DFT results

## BaC<sub>2</sub>MgO<sub>6</sub> [R-3c]
DFT-r2SCAN results
unit-cell volume (hexagonal axes): 730.8 Å³
number of atoms in the cell: 60
volume per atom: 12.18 Å³

## AgGaHf2O6 [P4/mmm]
DFT-PBEsol results
unit-cell volume (10 atoms): 130.0 Å³

## Hf<sub>2</sub>MoNb<sub>3</sub> [Cmmm]
DFT-PBEsol results
unit-cell volume (Z = 2): 220.4 Å³
volume per atom: 18.36 Å³

## F<sub>4</sub>H<sub>7</sub>N [R3c]
r2SCAN+rVV10 results
unit-cell volume (hexagonal axes, 72 atoms): 581.0 Å³

## As<sub>4</sub>Ca<sub>2</sub>NiPd [Pm]
DFT-PBEsol results
unit-cell volume: 155.0 Å³
number of formula units Z: 1

## NiPd<sub>2</sub>PtS<sub>8</sub> [C2/m]
HSE06+D3 results
unit-cell volume: 456.3 Å³
number of atoms in the cell: 24
volume per atom: 19.01 Å³

## Ga2PSb [Pm]
DFT-PBEsol results
unit-cell volume: 287.5 Å³
number of formula units Z: 3

## ordered LiTa<sub>0.5</sub>Nb<sub>0.5</sub>S<sub>3</sub> [R-3]
DFT-PBEsol results
unit-cell volume (hexagonal axes): 553.0 Å³
number of atoms in the cell: 30

## ordered Ge<sub>0.25</sub>Si<sub>0.75</sub>O<sub>2</sub> [Cmmm]
PET-OMat-S (machine-learned potential) results
unit-cell volume (24 atoms): 202.8 Å³

## Fe3NiSb4 [P63/mmc]
DFT-r2SCAN results
unit-cell volume (16 atoms): 287.4 Å³

## RbAu [Pm-3m]
vdW-DF-C09 results
unit-cell volume: 62.50 Å³
number of atoms in the cell: 2

## Al<sub>2</sub>GaPSb<sub>2</sub> [Imm2]
DFT-PBEsol results
unit-cell volume: 309.6 Å³
number of formula units Z: 2

## NiSc<sub>6</sub>Zn<sub>5</sub> [Cmmm]
DFT-PBEsol results
unit-cell volume (24 atoms): 419.8 Å³
volume per atom: 17.49 Å³

## Zr3Nb3SiAs2 [P-62m]
DFT-r2SCAN results
unit-cell volume: 163.4 Å³
number of formula units Z: 1

## AsCCuS [R3m]
PET-OMat-S (machine-learned potential) results
unit-cell volume (hexagonal axes, Z = 3): 249.5 Å³

## CaGe<sub>2</sub>Mg<sub>5</sub>O<sub>2</sub> [Imm2]
HISS results
unit-cell volume: 315.4 Å³
number of atoms in the cell: 20
volume per atom: 15.77 Å³

## CoPS<sub>3</sub> [C2/m]
HSE06+D3 results
remark: D3 may have made this false
unit-cell volume: 366.6 Å³
number of atoms in the cell: 20
volume per atom: 18.33 Å³

## AgCa<sub>7</sub>O<sub>16</sub>V<sub>8</sub> [C2]
DFT-HSE06 results
unit-cell volume: 737.3 Å³
number of formula units Z: 2

## BaS<sub>3</sub>Sn [P6<sub>3</sub>/mmc]
DFT-PBEsol results
unit-cell volume: 250.7 Å³
number of formula units Z: 2
volume per atom: 25.07 Å³

## GaIn<sub>3</sub>N<sub>6</sub>Sc<sub>2</sub> [C2/m]
r2SCAN+D3(BJ) results
unit-cell volume: 277.6 Å³
number of formula units Z: 2
volume per atom: 11.57 Å³

## MgCdCo2O4 [Cmmm]
PET-OMat-S (machine-learned potential) results
unit-cell volume: 172.5 Å³
number of atoms in the cell: 16

## CdPt [P2<sub>1</sub>3]
DFT-r2SCAN results
unit-cell volume (Z = 4): 141.3 Å³

## PuS [Pm-3m]
SevenNet-0 (machine-learned potential) results
unit-cell volume (Z = 1): 42.61 Å³

## Ge<sub>4</sub>Mo<sub>2</sub>Si<sub>4</sub>TaW [Imm2]
DFT-r2SCAN results
unit-cell volume (24 atoms): 347.4 Å³

## Cl<sub>4</sub>Cs<sub>2</sub>I<sub>2</sub>Te [I4/mmm]
r2SCAN+D3(BJ)-ATM results
unit-cell volume: 659.5 Å³
number of formula units Z: 2

## AuGa<sub>3</sub>Hf<sub>3</sub> [C2/m]
PET-OMat-S (machine-learned potential) results
unit-cell volume: 521.8 Å³
number of atoms in the cell: 28

## Fe2PdPtNi4 [Pmm2]
PET-OMat-S (machine-learned potential) results
unit-cell volume (Z = 1): 98.71 Å³
volume per atom: 12.34 Å³

## Ir3Ni3Cd8 [C2/m]
DFT-PBE results
unit-cell volume: 498.4 Å³
number of formula units Z: 2

## GeMgSb<sub>2</sub> [I-42d]
r2SCAN+rVV10 results
unit-cell volume (Z = 4): 496.6 Å³

## BiPdRh [P4/nmm]
HISS results
unit-cell volume: 110.6 Å³
number of formula units Z: 2

## F<sub>4</sub>LiW [P2/c]
r2SCAN+U results
unit-cell volume: 140.5 Å³
number of atoms in the cell: 12

## Ni5Zn2Ga [I4/mmm]
DFT-r2SCAN results
unit-cell volume: 180.8 Å³
number of atoms in the cell: 16
volume per atom: 11.30 Å³